Simulation summary

KCrH3 (Pm-3m); DFT-LDA; unit cell volume: 53.24 Å³; number of formula units Z: 1
SrCsF$_3$ (R-3c, rhombohedral); r2SCAN meta-GGA; volume of the unit cell (hexagonal axes, Z = 6): 643.4 Å³
SnCs$_2$S$_3$ (C2/m, monoclinic); r2SCAN+rVV10; conventional cell volume (24 atoms): 856.6 Å³
FeSrBa$_2$N$_3$ (P-1, triclinic); r2SCAN meta-GGA; unit-cell volume: 601.4 Å³; number of formula units Z: 4
Po2Bi2S (R-3m); DFT-LDA; unit cell volume (hexagonal axes, 15 atoms): 473.0 Å³; volume per atom: 31.53 Å³
TiPd5Si4 (P4/mmm); GGA-PBEsol; conventional cell volume (Z = 1): 140.9 Å³
Sc$_2$C (P-3m1, trigonal); r2SCAN meta-GGA; unit-cell volume: 54.11 Å³; number of atoms in the cell: 3; volume per atom: 18.04 Å³
AuLiF6 (R-3); r2SCAN meta-GGA; volume of the unit cell (hexagonal axes): 291.1 Å³; number of atoms in the cell: 24; volume per atom: 12.13 Å³
SnHgLi$_2$ (P4/mmm, tetragonal); DFT-LDA; volume of the unit cell: 69.96 Å³; number of atoms in the cell: 4
K$_3$BN$_2$ (P4$_2$/mnm, tetragonal); r2SCAN+rVV10; unit cell volume (12 atoms): 229.7 Å³; volume per atom: 19.14 Å³
Al$_4$Au$_4$Sr$_3$Ba$_3$O$_{10}$ (R3, rhombohedral); r2SCAN meta-GGA; unit cell volume (hexagonal axes): 1351 Å³; number of formula units Z: 3
ZnAu$_4$Ca$_2$Si$_3$ (P-4m2, tetragonal); r2SCAN meta-GGA; volume of the unit cell: 190.9 Å³; number of atoms in the cell: 10
Al$_2$Ca$_3$Sb$_4$ (I-42d, tetragonal); HSE06 hybrid DFT; unit cell volume: 1032 Å³; number of atoms in the cell: 36
ordered Zr$_{0.5}$Ti$_{0.5}$CoSi (Imma, orthorhombic); GGA-PBEsol; unit cell volume (24 atoms): 332.4 Å³; volume per atom: 13.85 Å³
AlSbO3 (R-3); r2SCAN+rVV10; cell volume (hexagonal axes, Z = 6): 416.7 Å³
Mg$_7$S$_5$Se$_2$ (R-3m, rhombohedral); r2SCAN meta-GGA; unit cell volume (hexagonal axes, 42 atoms): 769.0 Å³